Computed values

Crystal & Symmetry & Method & Result \\
\hline
tetragonal CoPd2Si6 & #139 & PET-OMat-S (machine-learned potential) & unit cell volume 269.4 Å³; number of atoms in the cell 18; volume per atom 14.97 Å³ \\
perovskite KZnF3 & - & HSE & conventional cell volume 67.85 Å³; number of formula units Z 1 \\